Calculated properties

## WGdBa$_{2}$O$_{6}$ (I4/mmm, No. 139)
PBE+U results
unit cell volume: 316.4 Å³
number of atoms in the cell: 20
volume per atom: 15.82 Å³

## NaSr4B3N6 (Im-3m)
r2SCAN results
unit cell volume: 427.9 Å³
number of formula units Z: 2
volume per atom: 15.28 Å³

## Hg$_{3}$BeSeTe$_{3}$ (Amm2, No. 38)
PET-OMat-S (machine-learned potential) results
unit-cell volume (16 atoms): 502.8 Å³

## Zn$_{4}$Hg$_{2}$S$_{2}$Te$_{3}$Se (Cm, No. 8)
PET-OMat-S+D3(BJ) (machine-learned potential) results
unit-cell volume: 633.2 Å³
number of atoms in the cell: 24

## Ru$_{3}$YbB$_{2}$ (P6/mmm, No. 191)
r²SCAN-L results
unit-cell volume: 78.31 Å³
number of formula units Z: 1

## Ca3Sb2S3 (P4/nmm)
r2SCAN results
unit cell volume: 411.7 Å³
number of atoms in the cell: 16

## Nb$_{2}$HfC$_{3}$ (P4/nmm, No. 129)
r2SCAN results
unit cell volume (12 atoms): 139.7 Å³
volume per atom: 11.64 Å³

## SiO$_{2}$ (Fd$\bar{3}$m, No. 227)
PBE results
volume of the unit cell: 415.4 Å³
number of atoms in the cell: 24
volume per atom: 17.31 Å³